DFT results

DFT (r2SCAN) run on SiO2(amorphous)/HfO2(largely crystalline) with a layer of 75% P–25% Nb mixed oxide (remark: a learned potential made the glass) finished: additional thickness = 3.743 Å, ΔE per cation vs. crystalline oxide = -0.552 eV
DFT (r2SCAN) run on a-SiO2/a-HfO2 interface with LiO_x interlayer (remark: a learned potential made the glass) finished: additional thickness = 0.933 Å, ΔE per cation vs. crystalline oxide = -0.666 eV